Calculated properties

| Formula | Space group | Theory | Remark | Result |
|---|---|---|---|---|
| ordered Sn0.75Ge0.25Se | Cm | r2SCAN+rVV10 | - | cell volume V (16 atoms) 500.6 Å³; volume per atom 31.29 Å³ |
| rutile NbO2 | - | SevenNet-l3i5 (machine-learned potential) | - | cell volume V (6 atoms) 73.40 Å³; volume per atom 12.23 Å³ |
| Hf3Fe8Ga | R3m | r2SCAN | - | cell volume V (hexagonal axes, Z = 3) 503.6 Å³ |
| layered perovskite Li2SrTa2O7 | I4/mmm | SevenNet-l3i5 (machine-learned potential) | - | cell volume V 294.4 Å³; number of formula units Z 2 |
| Ba4 P2 S1 | I-42d | r2SCAN+rVV10 | - | cell volume V 906.6 Å³; number of atoms in the cell 28 |
| ordered Mo2Si0.5Ge0.5 | Pmc2_1 | r2SCAN | - | cell volume V 179.4 Å³; number of atoms in the cell 12 |
| AlBNSb | R3m | PBEsol | - | cell volume V (hexagonal axes) 173.2 Å³; number of formula units Z 3 |
| yttrium gold aluminum germanide (Y3AuAl3Ge2) | P-62m | PBEsol | - | cell volume V 178.1 Å³; number of formula units Z 1 |
| B2 Mg1 O4 | R-3 | r2SCAN | - | cell volume V (hexagonal axes, Z = 18) 1052 Å³ |
| Ge1 Si2 Sn1 | P2/m | r2SCAN | - | cell volume V 1949 Å³; number of formula units Z 20 |
| Au-Al compound Au5Al | P4/mmm | PBEsol | - | cell volume V (6 atoms) 100.4 Å³; volume per atom 16.74 Å³ |
| Hf-V-Sn compound Hf2VSn | P4/mmm | SevenNet-l3i5 (machine-learned potential) | doubtful: it relaxed to a cell whose proportions differ from the given one's by over 8% | cell volume V (Z = 1) 77.37 Å³; volume per atom 19.34 Å³ |
| Sc-Ni-Cu compound Sc3Ni2Cu | P-3m1 | HISS | - | cell volume V (12 atoms) 194.2 Å³ |
| titanium technetium oxide (Ti2TcO6) | P2/m | r2SCAN | - | cell volume V 382.7 Å³; number of atoms in the cell 36; volume per atom 10.63 Å³ |
| L12 TiPd3 | Pm-3m | rev-vdW-DF2 | - | cell volume V 59.57 Å³; number of atoms in the cell 4 |
| As1 Hg2 P2 Pb2 Sb1 | C2 | r2SCAN+rVV10 | - | cell volume V 471.2 Å³; number of formula units Z 2 |